Simulation summary

Q: What does r2SCAN with spin–orbit coupling give for CsGeSbTe3 (space group P2_1/m)?
A: The valence spin splitting is 0.00 meV, the valence spin splitting coefficient α is 0.00 eV Å, the conduction spin splitting is 0.00 meV and the conduction spin splitting coefficient α is 0.00 eV Å.

Task: estimate the r2SCAN with HSE06 band edges result for a nickel atom occupying a lithium lattice site in LiNb3O8 (space group Cmcm) (remark: further charges may be stable).
Answer: zero phonon line (electron capture at charge +2) 2.89 eV, relaxation energy (electron capture at charge +2) 1.45 eV, mean phonon energy (electron capture at charge +2) 71 meV, classical barrier to nonradiative capture (electron capture at charge +2) 0.36 eV, emission peak if radiative (electron capture at charge +2) 1.44 eV and emission width at 300 K (electron capture at charge +2) 0.80 eV

Q: What does r2SCAN give for LiLa4AuO8 (space group Cmmm)?
A: The calculated band gap is 2.11 eV.

Task: estimate the PBEsol result for ordered Si0.5Sn0.5 (space group P6_3mc).
Answer: lowest optical phonon at the zone centre (negative if imaginary) 34.77 cm⁻¹